Calculated properties

TlKTe in Pnma was studied in r2SCAN+rVV10, where its EFG V<sub>zz</sub> (K) equals 1.18 ×10²¹ V/m², its EFG asymmetry (K) equals 0.30, its abs(C<sub>Q</sub>) for K equals 1.71 MHz, its max. NQR freq. (K) equals 0.870 MHz, its EFG V<sub>zz</sub> (Tl) equals 3.37 ×10²¹ V/m² and its EFG asymmetry (Tl) equals 0.89.
CaKBr<sub>3</sub> in Pnma was studied in r2SCAN+rVV10, where its EFG V<sub>zz</sub> (K) equals -0.75 ×10²¹ V/m², its EFG asymmetry (K) equals 0.47, its abs(C<sub>Q</sub>) for K equals 1.10 MHz, its max. NQR freq. (K) equals 0.567 MHz, its EFG V<sub>zz</sub> (Ca) equals 0.34 ×10²¹ V/m² and its EFG asymmetry (Ca) equals 0.21.
Within r2SCAN+rVV10, C<sub>6</sub>H<sub>12</sub>N<sub>2</sub>S<sub>2</sub> in P2<sub>1</sub>/c is found to have an EFG V<sub>zz</sub> (N) of -9.37 ×10²¹ V/m², an EFG asymmetry (N) of 0.33, an abs(C<sub>Q</sub>) for N of 4.63 MHz, a max. NQR freq. (N) of 3.85 MHz, an EFG V<sub>zz</sub> (S) of -25.0 ×10²¹ V/m² and an EFG asymmetry (S) of 0.63.
Within r2SCAN+rVV10, ZnCdK<sub>2</sub>Cl<sub>6</sub> in R-3 is found to have an EFG V<sub>zz</sub> (Zn) of 0.37 ×10²¹ V/m², an EFG asymmetry (Zn) of 0.00, an abs(C<sub>Q</sub>) for Zn of 1.09 MHz, a max. NQR freq. (Zn) of 0.326 MHz, an EFG V<sub>zz</sub> (Cl) of 12.1 ×10²¹ V/m² and an EFG asymmetry (Cl) of 0.03.
Within r2SCAN meta-GGA, KLiZnP2O7 in Pmc21 is found to have an EFG V<sub>zz</sub> (Li) of -0.11 ×10²¹ V/m², an EFG asymmetry (Li) of 0.28, an abs(C<sub>Q</sub>) for Li of 0.107 MHz, a max. NQR freq. (Li) of 0.054 MHz, an EFG V<sub>zz</sub> (Zn) of -2.82 ×10²¹ V/m² and an EFG asymmetry (Zn) of 0.66.
C<sub>24</sub>H<sub>20</sub>Cd<sub>2</sub>Cl<sub>2</sub>N<sub>12</sub>O<sub>2</sub> in P-1 was studied in r2SCAN+rVV10, where its EFG V<sub>zz</sub> (Cl) equals 8.29 ×10²¹ V/m², its EFG asymmetry (Cl) equals 0.18, its abs(C<sub>Q</sub>) for Cl equals 16.4 MHz and its max. NQR freq. (Cl) equals 8.23 MHz.
Within r2SCAN meta-GGA, In<sub>3</sub>Rh<sub>2</sub>NiY<sub>3</sub> in P-62m is found to have an EFG V<sub>zz</sub> (Rh) of 11.7 ×10²¹ V/m², an EFG asymmetry (Rh) of 0.00, an EFG V<sub>zz</sub> (In) of 1.59 ×10²¹ V/m², an EFG asymmetry (In) of 0.67, an abs(C<sub>Q</sub>) for In of 29.7 MHz and a max. NQR freq. (In) of 4.77 MHz.
Within r2SCAN meta-GGA, SnIn<sub>2</sub>La<sub>2</sub> in C2/m is found to have an EFG V<sub>zz</sub> (Sn) of -2.53 ×10²¹ V/m² and an EFG asymmetry (Sn) of 0.28.
Within r2SCAN+rVV10, YRbSe<sub>4</sub> in P4/nbm is found to have an EFG V<sub>zz</sub> (Rb) of -3.48 ×10²¹ V/m², an EFG asymmetry (Rb) of 0.00, an abs(C<sub>Q</sub>) for Rb of 11.2 MHz, a max. NQR freq. (Rb) of 5.62 MHz, an EFG V<sub>zz</sub> (Y) of 1.75 ×10²¹ V/m² and an EFG asymmetry (Y) of 0.00.
Within r2SCAN meta-GGA, CrBeLa<sub>3</sub>S<sub>7</sub> in P6<sub>3</sub> is found to have an EFG V<sub>zz</sub> (La) of 11.7 ×10²¹ V/m², an EFG asymmetry (La) of 0.47, an abs(C<sub>Q</sub>) for La of 58.1 MHz, a max. NQR freq. (La) of 12.2 MHz, an EFG V<sub>zz</sub> (Be) of 0.036 ×10²¹ V/m² and an EFG asymmetry (Be) of 0.00.
ZnSrTlBr<sub>5</sub> in C2/c was studied in r2SCAN+rVV10, where its EFG V<sub>zz</sub> (Tl) equals 14.3 ×10²¹ V/m², its EFG asymmetry (Tl) equals 0.49, its EFG V<sub>zz</sub> (Sr) equals -5.62 ×10²¹ V/m², its EFG asymmetry (Sr) equals 0.15, its abs(C<sub>Q</sub>) for Sr equals 41.4 MHz and its max. NQR freq. (Sr) equals 6.89 MHz.
Al<sub>2</sub>Ga<sub>2</sub>Mg<sub>7</sub> in C2/m was studied in r2SCAN meta-GGA, where its EFG V<sub>zz</sub> (Ga) equals -2.03 ×10²¹ V/m², its EFG asymmetry (Ga) equals 0.74, its abs(C<sub>Q</sub>) for Ga equals 8.41 MHz, its max. NQR freq. (Ga) equals 4.57 MHz, its EFG V<sub>zz</sub> (Al) equals 1.24 ×10²¹ V/m² and its EFG asymmetry (Al) equals 0.34.